Computed values

TlPbCdBr5 [P2_1/c]; r²SCAN+rVV10; volume of the conventional unit cell (32 atoms) 1027 Å³